First-principles data

According to r2SCAN+rVV10, Sr3ZnAl in No. 63 has a color coordinate L* of 79, a redness (a*) of 8, a yellowness (b*) of -1 and a CIELAB chroma of 8. At the r2SCAN+D4 level, a (10-17) slab of Bi3Sb4 in No. 166 shows a surface energy γ of 0.34 J m-2. According to r2SCAN+rVV10 with HSE06 band edges, I4/mmm Hf3Te2(001) on Pbca HfO2(010) (remark: this method failed a lab check: a barrier's change between two metals on one substrate) has a barrier height Φ_Bn of 2.42 eV and a barrier height Φ_Bp of 3.59 eV. At the HSE06 hybrid DFT level, AgMg2InO4 in No. 121 shows an average volume per atom of 13.9 Å3/atom. According to r2SCAN meta-GGA, hcp Pd has an average Bader volume per Pd atom of 15.0 Å3. According to DFT (PBEsol), a (100) slab of PuMn2Si2 in No. 139 (film 3.8 angstroms in thickness) (remark: doubtful) has an average nearest-neighbor distance ⟨d_NN⟩ of 2.087 angstrom, a distance between the top and bottom atomic planes of the slab of 2.042 angstrom and a minimum atomic pair distance r_min of 1.969 angstrom. According to HSE06 hybrid DFT, AcBrClF in No. 160 has a calculated energy band gap of 5.72 eV. At the r2SCAN meta-GGA level, Nb4VMo5 in P4/mmm shows a σ_abs/V for a small spherical nanoparticle in water at λ = 400–700 nm of 11 μm²/μm³ and a σ_abs/V for a small spherical nanoparticle in water at λ = 700–1350 nm of 3.8 μm²/μm³. According to RPBE, a (131) slab of ErNiSi3 in No. 65 has an E_ad of C using RPBE of 2.89 eV. At the r2SCAN meta-GGA level, Hf2TaNbC4 in P2/m shows a color coordinate L* of 59, a redness (a*) of 5, a yellowness (b*) of -9 and a CIELAB chroma of 11. According to r2SCAN+SOC, electrons in LiBrO4·3H2O in No. 186 has a Seebeck coefficient (1e+18 cm⁻³ doping, 600 K) of -574 uV/K, a Seebeck coefficient (1e+19 cm⁻³ doping, 600 K) of -377 uV/K, a Seebeck coefficient (1e+20 cm⁻³ doping, 600 K) of -190 uV/K and a Seebeck coefficient (1e+21 cm⁻³ doping, 600 K) of -53 uV/K. According to DFT-LDA, LiAlTe2 in I4/mcm has a calculated minimum direct energy gap of 1.020 eV. At the r2SCAN meta-GGA level, La3AuZn2 in No. 123 shows a 3d-projected electron count per Zn site in the occupied bands of 9.9 and a barycentre of the filled part of the Zn 3d band referenced to the Fermi energy of -7.16 eV. At the r2SCAN meta-GGA level, Pd6CuGa2 in P42/mnm shows a mean net atomic charge of Pd from Bader analysis of -0.27 e, a mean net atomic charge of Cu from Bader analysis of 0.26 e and a mean net atomic charge of Ga from Bader analysis of 0.68 e. At the r2SCAN meta-GGA level, ZrAgAl in No. 38 shows an a-axis length of 3.173 angstrom, a lattice parameter b of 4.510 angstrom, a lattice parameter c of 7.809 angstrom, a volumetric mass density of 6.720 g/cm^3, an average nearest-neighbor distance ⟨d_NN⟩ of 2.751 angstrom and an average bond length from Al to its 3 closest atoms of 2.603 angstrom. At the HSE06+SOC level, holes in CaMg2(SO4)3 in No. 176 (remark: The holes are so heavy that they may hop rather than move in bands, which the calculation assumes) shows a Seebeck coefficient (1e+18 cm⁻³ doping, 600 K) of 864 uV/K, a Seebeck coefficient (1e+19 cm⁻³ doping, 600 K) of 666 uV/K, a Seebeck coefficient (1e+20 cm⁻³ doping, 600 K) of 468 uV/K and a Seebeck coefficient (1e+21 cm⁻³ doping, 600 K) of 270 uV/K. At the r2SCAN meta-GGA level, La2ScZn3 in No. 194 shows an ε_2^inter(0.5 eV) of 88, an ε_2^inter(0.75 eV) of 72, an ε_2^inter(1 eV) of 53, an ε_2^inter(1.25 eV) of 40, an ε_2^inter(1.5 eV) of 29 and an ε_2^inter(2 eV) of 21. According to r2SCAN meta-GGA, InAl2P3 in No. 9 has an electron polaron coupling constant α of 0.302, a polaron binding energy E_pol (electron) of 15 meV, a conduction-band polaron mass of 0.36 m0, a dimensionless Fröhlich hole–phonon coupling constant of 0.421, a hole polaron binding energy of 21 meV and an averaged LO-phonon energy E_LO of 50 meV. According to r2SCAN meta-GGA, VMo2B4 in No. 71 has an elastic stiffness constant C11 of 616 GPa, an elastic stiffness constant C12 of 139 GPa, an elastic stiffness constant C13 of 189 GPa, an elastic stiffness constant C22 of 522 GPa, an elastic stiffness constant C23 of 211 GPa and an elastic stiffness constant C33 of 565 GPa. At the HSE06 hybrid DFT level, Ca4AsP2 in No. 122 shows a calculated energy band gap of 0.00 eV. According to r2SCAN+rVV10, Ca2AuP in No. 166 has a mean net atomic charge of Ca from Bader analysis of 1.44 e, a mean net atomic charge of Au from Bader analysis of -0.97 e and a mean net atomic charge of P from Bader analysis of -1.90 e. According to HSE06+SOC, holes in ZrOF2 in No. 29 has a Seebeck coefficient (1e+18 cm⁻³ doping, 900 K) of 787 uV/K, a Seebeck coefficient (1e+19 cm⁻³ doping, 900 K) of 589 uV/K, a Seebeck coefficient (1e+20 cm⁻³ doping, 900 K) of 391 uV/K and a Seebeck coefficient (1e+21 cm⁻³ doping, 900 K) of 199 uV/K. At the r2SCAN meta-GGA level, CsNa(NO3)2 in C2/c shows a m_e* (DOS) of 6.9 m0, a conduction band effective density of states N_c at 300 K of 4.5e+20 per cm³, an energy separation to the next conduction band of 0.04 eV, a m_h* of 34 m0, a hole DOS mass m_dh of 25 m0 and an effective density of states in the valence band at 300 K of 3.1e+21 per cm³. At the r2SCAN meta-GGA level, the 119Sn Mössbauer spectrum of HfNi15Sn4 in No. 123 shows an average isomer shift relative to CaSnO3 or SnO2 of 1.40 mm/s. At the HSE06+SOC level, LaYCu2O2Te2 in No. 99 shows an intrinsic carrier concentration at 900 K of 1.3e+15 per cm³. According to r2SCAN meta-GGA, Ba3Rh2RuO9 in No. 160 has an average spin moment per Ru atom including induced moments of 2 μ_B. At the r2SCAN meta-GGA level, FeNiCuGe2 in Pmma shows a formation energy per atom of -0.09 eV atom⁻¹. According to r2SCAN+rVV10 with HSE06 band edges, a Nd_Zn center in ZnBr2 in No. 142 has a number of unpaired spins in the +1 charge state (4f electrons not counted) of 0.00, a number of unpaired spins in the 0 charge state (4f electrons not counted) of 1 and a number of unpaired spins in the -1 charge state (4f electrons not counted) of 0.00. According to r2SCAN+U, BiCoIrO6 in No. 102 has a largest magnetic moment from the spin density integrated over an atomic sphere of 2.55 μ_B and a min E(other magnetic orders) − min E(altermagnetic orders) of -10 meV per magnetic atom. At the DFT (PBEsol) level, MgTiF6 in P-31c (-1.5% uniaxial strain along [0001]) shows an average volume per atom of 12.4 Å3/atom. At the r2SCAN+rVV10 level, PbMgBr4 in No. 10 shows an average volume per atom of 30.8 Å3/atom. According to r2SCAN+U, Ag3Mn4ZrO12 in No. 204 has a real part of the dielectric function at 633 nm of 7.8 and an absorptive part ε_2 of the complex permittivity for 633 nm light of 5.9.